| crystal | space group | case | theory | remark | result |
|---|---|---|---|---|---|
| BiUTiO6 | P-31c | - | r2SCAN+U | - | E above hull 49 meV per atom; volumetric mass density 7.77 g/cm³ |
| monoclinic Br6 Ge2 Pb1 | C2/m | - | DD-r2SCANH | - | computed minimum vertical band gap 5.638 eV |
| TbFeGe2 | P21/m | - | r2SCAN | - | volume per atom 18.3 A^3/atom |
| triclinic Li3 Nb4 O12 V1 | P1 | - | r2SCAN+U | - | number of electrons in occupied 4d states per Nb atom 2.6; barycentre of the filled part of the Nb 4d band referenced to the Fermi energy -6.79 eV; number of electrons in occupied 3d states per V atom 3.4; barycentre of the filled part of the V 3d band referenced to the Fermi energy -2.31 eV; number of electrons in occupied 2p states per O atom 4.9; barycentre of the filled part of the O 2p band referenced to the Fermi energy -5.75 eV |
| triclinic barium zinc pyrophosphate | P-1 | Zn interstitial (Zn_i) | r2SCAN with HSE06 band edges | further charges may be stable | 0–0 transition energy for hole capture starting from charge state 0 3.77 eV; Franck-Condon shift dFC for capture of a hole by a center of charge 0 1.35 eV; average phonon energy for hole capture in charge state 0 60 meV; lower-bound Huang-Rhys factor for capture of a hole by the defect with charge 0 22.7; classical activation barrier to radiationless hole capture at a centre of charge 0 1.09 eV; luminescence peak if a centre of charge 0 captures a hole radiatively 2.42 eV |
| BaAg2SiTe2Se2 | Fmm2 | - | r2SCAN+rVV10 | - | formation energy from the elements -0.76 eV atom⁻¹ |
| rhombohedral Al4 P4 S1 Zn1 | R3m | - | HSE06 | - | computed band-gap energy 2.32 eV |
| orthorhombic I5 In4 Tl1 | Immm | - | HSE06 | - | computed band-gap energy 1.97 eV |
| orthorhombic Ir3 O8 Ru1 | Immm | - | r2SCAN | may be too low, without LO-TO splitting | upper limit of the phonon spectrum 761 1/cm |
| triclinic Mo1 Ti6 V2 | P-1 | - | r2SCAN | - | total magnetic moment per atom 0.00 μB per atom |
| monoclinic Al2 Ga4 Mg3 | C2/m | - | r2SCAN | - | Ga–Ga nearest-neighbor distance 2.48 Å; first-neighbor distance r(Ga–Al) 2.49 Å; first-neighbor distance r(Mg–Ga) 2.71 Å |
| orthorhombic Au1 Ca1 Sr1 | Pnma | - | r2SCAN | - | daylight transmission at 10 nm thickness 44 %; hyperbolic bandwidth 0.00 eV; avg. Im ε_inter for λ from 800 to 2500 nm 29 |
| monoclinic C13H12F3NO2 | P21 | - | r2SCAN+rVV10 | - | E above hull 261 meV per atom; E_coh 4.95 eV atom⁻¹; volumetric mass density 1.56 g/cm³ |
| monoclinic Cu2 Ge1 S1 Te3 Zn1 | Cm | H interstitial (H_i) | HSE06 | - | transition level ε(+1/0) measured from the VBM 0.46 eV; transition level ε(+1/0) measured down from the CBM 0.02 eV |
| Y0.5Bi0.5Ga0.25Lu0.75O3/AgTa0.25Nb0.75O3 heterostructure (substrate: Y0.5Bi0.5Ga0.25Lu0.75O3(001)) | - | - | a dielectric-dependent hybrid + spin-orbit coupling | this method failed a lab check: barrier for electrons | conduction band offset of the second layer with respect to the first layer -1.835 eV |
| tetragonal Ge2 Pt2 Sr1 | I4/mmm | - | r2SCAN | - | CIE L* 78; redness (a*) 5; yellowness (b*) 17; chroma in the CIE L*a*b* colour space 18 |